First-principles data

K4AgCl6 (#128)
functional: r2SCAN+rVV10 shifted to the HSE06 gap
long-wavelength limit of the optical refractive index n∞: 1.85
optical dielectric constant: 3.42
index of refraction n for 589 nm light: 2.18
zero-frequency electronic birefringence Δn(0): 0.096
birefringence Δn at 589 nm: 0.036
threshold energy for direct absorption of 1 per micrometer: 1.41 eV

K3AcU2O9 (#164)
functional: r2SCAN shifted to the HSE06 gap+SOC
long-wavelength limit of the optical refractive index n∞: 1.94
optical dielectric constant: 3.77
index of refraction n for 589 nm light: 1.99
zero-frequency electronic birefringence Δn(0): 0.004
birefringence Δn at 589 nm: 0.004
reciprocal dispersive power: 24

Sr2MoO5 (C2/m)
functional: r2SCAN shifted to the HSE06 gap
long-wavelength limit of the optical refractive index n∞: 1.87
optical dielectric constant: 3.51
index of refraction n for 589 nm light: 1.92
zero-frequency electronic birefringence Δn(0): 0.050
birefringence Δn at 589 nm: 0.056
reciprocal dispersive power: 28

Rb2CuAuS2 (#12)
functional: r2SCAN+rVV10 shifted to the HSE06 gap
long-wavelength limit of the optical refractive index n∞: 2.13
optical dielectric constant: 4.54
index of refraction n for 589 nm light: 2.43
zero-frequency electronic birefringence Δn(0): 0.638
birefringence Δn at 589 nm: 1.213
threshold energy for direct absorption of 1 per micrometer: 2.34 eV

Sr2MnSnO6 (#123)
functional: r2SCAN+U shifted to the HSE06 gap
long-wavelength limit of the optical refractive index n∞: 2.27
optical dielectric constant: 5.13
index of refraction n for 589 nm light: 2.60
zero-frequency electronic birefringence Δn(0): 0.124
birefringence Δn at 589 nm: 0.439
threshold energy for direct absorption of 1 per micrometer: 2.24 eV

NaPbVCl6 (#149)
functional: r2SCAN+U+rVV10 shifted to the HSE06 gap
long-wavelength limit of the optical refractive index n∞: 1.90
optical dielectric constant: 3.63
index of refraction n for 589 nm light: 1.97
zero-frequency electronic birefringence Δn(0): 0.002
birefringence Δn at 589 nm: 0.004
reciprocal dispersive power: 18

C26H48Cl2P2Pd (#1)
functional: r2SCAN+rVV10 shifted to the HSE06 gap
long-wavelength limit of the optical refractive index n∞: 1.71
optical dielectric constant: 2.91
index of refraction n for 589 nm light: 1.73
zero-frequency electronic birefringence Δn(0): 0.068
birefringence Δn at 589 nm: 0.081
reciprocal dispersive power: 38

Mo2O2(PO4)(P2O7) (#2)
functional: r2SCAN+U shifted to the HSE06 gap
long-wavelength limit of the optical refractive index n∞: 1.82
optical dielectric constant: 3.32
index of refraction n for 589 nm light: 1.88
zero-frequency electronic birefringence Δn(0): 0.151
birefringence Δn at 589 nm: 0.185
threshold energy for direct absorption of 1 per micrometer: 1.44 eV

C16H24N6O6S2 (#2)
functional: r2SCAN+rVV10 shifted to the HSE06 gap
long-wavelength limit of the optical refractive index n∞: 1.70
optical dielectric constant: 2.90
index of refraction n for 589 nm light: 1.74
zero-frequency electronic birefringence Δn(0): 0.266
birefringence Δn at 589 nm: 0.299
reciprocal dispersive power: 30

InAsO4 (indium arsenate) (#63)
functional: r2SCAN shifted to the HSE06 gap
long-wavelength limit of the optical refractive index n∞: 1.81
optical dielectric constant: 3.27
index of refraction n for 589 nm light: 1.84
zero-frequency electronic birefringence Δn(0): 0.054
birefringence Δn at 589 nm: 0.051
reciprocal dispersive power: 39

Rb2YbMgSb2 (#115)
functional: r2SCAN+rVV10 shifted to the HSE06 gap
long-wavelength limit of the optical refractive index n∞: 2.52
optical dielectric constant: 6.37
index of refraction n for 589 nm light: 2.82
zero-frequency electronic birefringence Δn(0): 0.105
birefringence Δn at 589 nm: 0.146
threshold energy for direct absorption of 1 per micrometer: 1.75 eV

La2MnFeO6 (P-1)
functional: r2SCAN+U shifted to the HSE06 gap
long-wavelength limit of the optical refractive index n∞: 2.62
optical dielectric constant: 6.86
index of refraction n for 589 nm light: 3.68
zero-frequency electronic birefringence Δn(0): 0.035
birefringence Δn at 589 nm: 0.292
threshold energy for direct absorption of 1 per micrometer: 2.14 eV

BaCa2SbP (#99)
functional: r2SCAN+rVV10 shifted to the HSE06 gap
long-wavelength limit of the optical refractive index n∞: 2.56
optical dielectric constant: 6.54
index of refraction n for 589 nm light: 3.04
zero-frequency electronic birefringence Δn(0): 0.020
birefringence Δn at 589 nm: 0.006
threshold energy for direct absorption of 1 per micrometer: 2.31 eV

Rb2CdSnBr6 (#148)
functional: r2SCAN+rVV10 shifted to the HSE06 gap
long-wavelength limit of the optical refractive index n∞: 2.04
optical dielectric constant: 4.15
index of refraction n for 589 nm light: 2.19
zero-frequency electronic birefringence Δn(0): 0.041
birefringence Δn at 589 nm: 0.051
threshold energy for direct absorption of 1 per micrometer: 2.93 eV

Li2AlO(BO3) (#14)
functional: r2SCAN shifted to the HSE06 gap
long-wavelength limit of the optical refractive index n∞: 1.55
optical dielectric constant: 2.41
index of refraction n for 589 nm light: 1.56
zero-frequency electronic birefringence Δn(0): 0.053
birefringence Δn at 589 nm: 0.054
reciprocal dispersive power: 74

K2PbP2O7 (P-1)
functional: r2SCAN shifted to the HSE06 gap+SOC
long-wavelength limit of the optical refractive index n∞: 1.72
optical dielectric constant: 2.95
index of refraction n for 589 nm light: 1.74
zero-frequency electronic birefringence Δn(0): 0.031
birefringence Δn at 589 nm: 0.034
reciprocal dispersive power: 40

CsDy(SO4)2 (#147)
functional: r2SCAN shifted to the HSE06 gap
long-wavelength limit of the optical refractive index n∞: 1.55
optical dielectric constant: 2.40
index of refraction n for 589 nm light: 1.56
zero-frequency electronic birefringence Δn(0): 0.013
birefringence Δn at 589 nm: 0.013
reciprocal dispersive power: 71

GeP7 (#14)
functional: r2SCAN shifted to the HSE06 gap
long-wavelength limit of the optical refractive index n∞: 3.39
optical dielectric constant: 11.5
index of refraction n for 589 nm light: 4.10
zero-frequency electronic birefringence Δn(0): 0.095
birefringence Δn at 589 nm: 0.295
threshold energy for direct absorption of 1 per micrometer: 1.67 eV

Sr2V3O9 (#14)
functional: r2SCAN+U shifted to the HSE06 gap
long-wavelength limit of the optical refractive index n∞: 2.02
optical dielectric constant: 4.09
index of refraction n for 589 nm light: 2.08
zero-frequency electronic birefringence Δn(0): 0.036
birefringence Δn at 589 nm: 0.041
reciprocal dispersive power: 26

PdSnS4 (#10)
functional: r2SCAN+rVV10 shifted to the HSE06 gap
long-wavelength limit of the optical refractive index n∞: 3.21
optical dielectric constant: 10.3
index of refraction n for 589 nm light: 3.90
zero-frequency electronic birefringence Δn(0): 0.471
birefringence Δn at 589 nm: 0.680
threshold energy for direct absorption of 1 per micrometer: 1.67 eV

CoCrO4 (cobalt chromate) (#62)
functional: r2SCAN+U shifted to the HSE06 gap
long-wavelength limit of the optical refractive index n∞: 2.31
optical dielectric constant: 5.32
index of refraction n for 589 nm light: 2.51
zero-frequency electronic birefringence Δn(0): 0.160
birefringence Δn at 589 nm: 0.173
threshold energy for direct absorption of 1 per micrometer: 2.53 eV

Cs2NaInF6 (#225)
functional: r2SCAN shifted to the HSE06 gap
long-wavelength limit of the optical refractive index n∞: 1.51
optical dielectric constant: 2.27
index of refraction n for 589 nm light: 1.52
reciprocal dispersive power: 85
threshold energy for direct absorption of 1 per micrometer: 7.92 eV
computed energy difference ΔE (absorption onset minus band gap): 0.09 eV

RbKReF6 (#163)
functional: r2SCAN shifted to the HSE06 gap
long-wavelength limit of the optical refractive index n∞: 1.48
optical dielectric constant: 2.19
index of refraction n for 589 nm light: 1.49
zero-frequency electronic birefringence Δn(0): 0.016
birefringence Δn at 589 nm: 0.017
reciprocal dispersive power: 72

perovskite copper selenite (#62)
functional: r2SCAN shifted to the HSE06 gap
long-wavelength limit of the optical refractive index n∞: 2.10
optical dielectric constant: 4.42
index of refraction n for 589 nm light: 2.18
zero-frequency electronic birefringence Δn(0): 0.156
birefringence Δn at 589 nm: 0.186
reciprocal dispersive power: 18